DFT results

Crystal & Symmetry & Theory & Result \\
\hline
cubic GaTa4Te4Se4 & #216 & r2SCAN+rVV10 & cohesive energy per atom 5.09 eV atom⁻¹; formation energy per atom including spin-orbit coupling -0.681 eV atom⁻¹ \\
triclinic KI4Br & #2 & r2SCAN+rVV10 & cohesive energy per atom 1.96 eV atom⁻¹; crystal density 4.10 g/cc; formation energy per atom including spin-orbit coupling -0.582 eV atom⁻¹ \\
triclinic VS2I2 & #2 & r2SCAN+rVV10 & cohesive energy per atom 3.40 eV atom⁻¹; crystal density 4.44 g/cc; formation energy per atom including spin-orbit coupling -0.595 eV atom⁻¹ \\
orthorhombic MgSnP14 & #62 & r²SCAN & cohesive energy per atom 3.41 eV atom⁻¹; crystal density 2.66 g/cc; formation energy per atom including spin-orbit coupling -0.135 eV atom⁻¹ \\
tetragonal La3Mg & #123 & r²SCAN & cohesive energy per atom 3.42 eV atom⁻¹; crystal density 5.34 g/cc \\
trigonal BaBeSbH & #156 & AFQMC & cohesive energy per atom 3.418 eV atom⁻¹ \\